Simulation summary

formula  space group  functional  result
β-CO₂Rb  -  r2SCAN+D3(BJ)  unit cell volume 252.0 Å³; number of atoms in the cell 16; volume per atom 15.75 Å³
ordered Ba₀.₅Sr₀.₅ZrO₃  R3m, No. 160  DFT-PBE  unit cell volume (hexagonal axes) 445.8 Å³; number of atoms in the cell 30; volume per atom 14.86 Å³
chalcopyrite CuGaTe₂  -  r2SCAN+D3(BJ)-ATM  unit cell volume (Z = 4) 431.2 Å³; volume per atom 26.95 Å³
wurtzite AlP  P6₃mc, No. 186  SevenNet-l3i5 (machine-learned potential)  unit cell volume 83.44 Å³; number of formula units Z 2
Br₂NbO  C2, No. 5  HSE06+D3  unit cell volume (Z = 4) 352.2 Å³
Lu2SbTe  R3m  vdW-DF-cx  unit cell volume (hexagonal axes) 327.6 Å³; number of formula units Z 3; volume per atom 27.30 Å³
KFe(SO4)2·H2O  P21/m  r2SCAN+rVV10  unit cell volume 348.6 Å³; number of atoms in the cell 30; volume per atom 11.62 Å³
CdZn2Sn3N6  Pc  r2SCAN+rVV10  unit cell volume 673.4 Å³; number of formula units Z 4
Hg₃In₂PbTe₈  P4̄, No. 81  r2SCAN+rVV10  unit cell volume 491.1 Å³; number of formula units Z 1
O₄PbSr₂  Pbam, No. 55  DFT-r2SCAN  unit cell volume 219.5 Å³; number of formula units Z 2; volume per atom 15.68 Å³
Mo(OH)₃·H₂O  P1, No. 1  r2SCAN+U+rVV10  unit cell volume 160.0 Å³; number of atoms in the cell 20; volume per atom 8.000 Å³
MnPPt  P4/nmm, No. 129  DFT-PBEsol  unit cell volume 81.43 Å³; number of formula units Z 2
3C-CSi  F4̄3m, No. 216  DFT-PBE  unit cell volume (Z = 4) 83.94 Å³
MgO₄Ti₂  P4₁, No. 76  r2SCAN+U  unit cell volume 313.3 Å³; number of atoms in the cell 28; volume per atom 11.19 Å³
ClF₆Na  C2/m, No. 12  PBE0  unit cell volume 252.8 Å³; number of atoms in the cell 16
α-O₃W  P4/ncc, No. 130  PET-OMAD-S (machine-learned potential)  unit cell volume 218.6 Å³; number of atoms in the cell 16